PBEsol run on orthorhombic SrAg2 [Imma, no. 74] finished: cell volume V (12 atoms) = 294.2 Å³
PBEsol run on tetragonal La2ScO2 [I4/mmm, no. 139] (remark: doubtful: a missing or small moment may come from starting with too little spin, or none) finished: cell volume V (Z = 2) = 259.0 Å³
PET-OMat-S (machine-learned potential) run on orthorhombic CoAlPb [Pnma, no. 62] finished: cell volume V = 215.8 Å³, number of formula units Z = 4
PBE run on RbNbF3 [Pm-3m] (remark: doubtful: a missing or small moment may come from starting with too little spin, or none) finished: cell volume V = 82.58 Å³, number of atoms in the cell = 5
r²SCAN+rVV10 run on orthorhombic Cs2MgBeAs2 [Ibam, no. 72] finished: cell volume V (Z = 4) = 658.1 Å³
PBE run on monoclinic DyFe6Ni6B6 [C2/m, no. 12] finished: cell volume V = 383.0 Å³, number of formula units Z = 2
PBE run on β-FeB [Pnma] finished: cell volume V = 63.68 Å³, number of atoms in the cell = 8, volume per atom = 7.960 Å³
r²SCAN+U run on monoclinic Co2F5 [Cc, no. 9] finished: cell volume V = 326.5 Å³, number of atoms in the cell = 28
r2SCAN run on SnGeSi2O8 [P1] finished: cell volume V = 212.9 Å³, number of formula units Z = 1, volume per atom = 17.75 Å³
PBEsol run on orthorhombic titanium disulfide (TiS2) [Pbca, no. 61] finished: cell volume V (Z = 8) = 398.1 Å³
PBE run on Sr2TiBiO6 [P4/mmm] finished: cell volume V = 146.0 Å³, number of formula units Z = 1
r²SCAN+rVV10 run on triclinic SnSb2Se5 [P1, no. 1] finished: cell volume V = 265.8 Å³, number of atoms in the cell = 8